At the phonons alone in r2SCAN, at 300 K level, Ca2 O9 Sr6 Y1 (space group P-31m, #162) (spin-orbit: if heavy) shows an electron-phonon resistivity ρe-ph at T = 300 K of 33.07 μΩ cm and a r2SCAN electron mean free path at 300 K, including any spin-orbit correction of 12.0 nm.